Formula; Symmetry; Case; Theory; Remark; Result
tetragonal BaSr2Ga; P4/mmm, #123; -; r²SCAN; -; "hull distance 56 meV atom⁻¹; atomisation energy per atom 2.33 eV per atom; DOS(EF) 0.59 per eV per atom; unenhanced Sommerfeld coefficient γ 5.60 mJ/(mol K²); ρ_calc 3.63 g/cm3"
BaPdN; P42/mmc; -; r²SCAN; -; "hull distance 125 meV atom⁻¹; atomisation energy per atom 4.18 eV per atom; DOS(EF) 0.42 per eV per atom; unenhanced Sommerfeld coefficient γ 2.94 mJ/(mol K²); ρ_calc 6.80 g/cm3"
Y2NiCu3Ge4; P-4m2; -; r²SCAN; -; "hull distance 56 meV atom⁻¹; atomisation energy per atom 4.55 eV per atom; DOS(EF) 0.38 per eV per atom; unenhanced Sommerfeld coefficient γ 8.9 mJ/(mol K²); ρ_calc 7.20 g/cm3"
tetragonal Rh5Ga4Sn; P4/mmm, #123; -; r²SCAN; -; "hull distance 44 meV atom⁻¹; atomisation energy per atom 4.82 eV per atom; DOS(EF) 0.30 per eV per atom; unenhanced Sommerfeld coefficient γ 7.2 mJ/(mol K²); ρ_calc 10.65 g/cm3; E_form (SOC) -0.632 eV per atom"
FeRh2Al8; Immm; (001) surface, 10.7 Å film; PBEsol+DMFT; not the ground state; Sommerfeld coefficient γ 19.62 mJ/(mol K²)
V5NiRh6; Immm; -; r²SCAN; -; "hull distance 30 meV atom⁻¹; atomisation energy per atom 5.44 eV per atom; DOS(EF) 0.70 per eV per atom; unenhanced Sommerfeld coefficient γ 19.8 mJ/(mol K²); ρ_calc 9.75 g/cm3"
orthorhombic HfTa2NbC4; Pmm2, #25; -; PBEsol+DMFT; -; Sommerfeld coefficient γ 6.632 mJ/(mol K²)
AuTeSe4; C2/m; -; r2SCAN+rVV10; -; "hull distance 104 meV atom⁻¹; atomisation energy per atom 2.80 eV per atom; DOS(EF) 0.41 per eV per atom; unenhanced Sommerfeld coefficient γ 5.76 mJ/(mol K²); ρ_calc 6.89 g/cm3; E_form (SOC) 0.054 eV per atom"
(110) tetragonal Ta2MoCo surface; P4/mmm, #123; 4.5 Å thin film; PBEsol+DMFT; -; Sommerfeld coefficient γ 10.156 mJ/(mol K²)
hexagonal Gd2Tl; P63/mmc, #194; -; r²SCAN; -; "hull distance 0.0 meV atom⁻¹; atomisation energy per atom 3.77 eV per atom; DOS(EF) 0.80 per eV per atom; unenhanced Sommerfeld coefficient γ 5.64 mJ/(mol K²); ρ_calc 9.89 g/cm3; E_form (SOC) -0.433 eV per atom"
Cu6ZnAl5; Immm; -; r²SCAN; -; "hull distance 43 meV atom⁻¹; atomisation energy per atom 3.75 eV per atom; DOS(EF) 0.21 per eV per atom; unenhanced Sommerfeld coefficient γ 5.9 mJ/(mol K²); ρ_calc 6.28 g/cm3"
Li4Cd2Sn; R-3m; -; r²SCAN; -; "hull distance 2 meV atom⁻¹; atomisation energy per atom 2.03 eV per atom; DOS(EF) 0.22 per eV per atom; unenhanced Sommerfeld coefficient γ 3.57 mJ/(mol K²); ρ_calc 4.76 g/cm3; E_form (SOC) -0.356 eV per atom"